First-principles data

We ran PBEsol + SOC on Mo₃Nb₂Ta [P4/mmm] and found that its λ is 0.26, its share of the total EPC constant due to the three lowest-frequency phonon branches is 20 %, its superconducting Tc is 0.00 K, its Tc^aniso is 0.00 K, its renormalized Sommerfeld coefficient γ0(1 + λep) is 9.8 mJ/(K² mol of formula units) and its total DOS at the Fermi level (both spins) is 0.55 per eV per atom. When InBi [P4/nmm] is calculated with r²SCAN, the λ is 0.52, the share of the total EPC constant due to the three lowest-frequency phonon branches is 48 %, the superconducting Tc is 0.42 K, the Tc^aniso is 0.47 K, the McMillan Tc is 0.52 K and the Allen–Dynes Tc is 0.53 K. We ran r²SCAN on ZnSrSi [P6₃/mmc] and found that its λ is 0.17, its share of the total EPC constant due to the three lowest-frequency phonon branches is 17 %, its superconducting Tc is 0.00 K, its Tc^aniso is 0.00 K, its renormalized Sommerfeld coefficient γ0(1 + λep) is 1.5 mJ/(K² mol of formula units) and its total DOS at the Fermi level (both spins) is 0.18 per eV per atom. We ran r²SCAN on ScNi4As2 [P42/mnm] and found that its λ is 0.26, its share of the total EPC constant due to the three lowest-frequency phonon branches is 14 %, its superconducting Tc is 0.00 K, its Tc^aniso is 0.00 K, its renormalized Sommerfeld coefficient γ0(1 + λep) is 11 mJ/(K² mol of formula units) and its total DOS at the Fermi level (both spins) is 0.52 per eV per atom. We ran r²SCAN on Ga₅PtSc₃ [P6̄2m] and found that its λ is 0.16, its share of the total EPC constant due to the three lowest-frequency phonon branches is 15 %, its superconducting Tc is 0.00 K, its Tc^aniso is 0.00 K, its renormalized Sommerfeld coefficient γ0(1 + λep) is 5.6 mJ/(K² mol of formula units) and its total DOS at the Fermi level (both spins) is 0.23 per eV per atom. When Zr₅Te₄ [I4/m] is calculated with r²SCAN, the λ is 0.43, the share of the total EPC constant due to the three lowest-frequency phonon branches is 20 %, the superconducting Tc is 0.40 K, the Tc^aniso is 0.47 K, the McMillan Tc is 0.47 K and the Allen–Dynes Tc is 0.48 K. When Ti8ON4 [P-4m2] is calculated with r²SCAN, the λ is 0.68, the share of the total EPC constant due to the three lowest-frequency phonon branches is 35 %, the superconducting Tc is 5.8 K, the Tc^aniso is 6.1 K, the McMillan Tc is 6.7 K and the Allen–Dynes Tc is 7.0 K. When WTa₈ [I4/mmm] is calculated with PBEsol + SOC, the λ is 0.72, the share of the total EPC constant due to the three lowest-frequency phonon branches is 18 %, the superconducting Tc is 4.1 K, the Tc^aniso is 4.2 K, the McMillan Tc is 4.4 K and the Allen–Dynes Tc is 4.5 K. We ran PBEsol on Co₃Fe₅ [P4/mmm] and found that its EPC constant λ for minority-spin electrons is 0.20 and its minority-spin transport electron-phonon coupling constant is 0.23. When LaNiZnSn2 [P4/nmm] is calculated with PBEsol + SOC, the λ is 0.30, the share of the total EPC constant due to the three lowest-frequency phonon branches is 25 %, the superconducting Tc is 0.00 K, the Tc^aniso is 0.00 K, the renormalized Sommerfeld coefficient γ0(1 + λep) is 5.8 mJ/(K² mol of formula units) and the total DOS at the Fermi level (both spins) is 0.38 per eV per atom. We ran r²SCAN on antiperovskite SnSc₃C and found that its λ is 0.19, its share of the total EPC constant due to the three lowest-frequency phonon branches is 5 %, its superconducting Tc is 0.00 K, its Tc^aniso is 0.00 K, its renormalized Sommerfeld coefficient γ0(1 + λep) is 7.3 mJ/(K² mol of formula units) and its total DOS at the Fermi level (both spins) is 0.52 per eV per atom. When W₄VSi₁₀ [I4/mmm] is calculated with r²SCAN, the λ is 0.17, the share of the total EPC constant due to the three lowest-frequency phonon branches is 10 %, the superconducting Tc is 0.00 K, the Tc^aniso is 0.00 K, the renormalized Sommerfeld coefficient γ0(1 + λep) is 6.8 mJ/(K² mol of formula units) and the total DOS at the Fermi level (both spins) is 0.16 per eV per atom.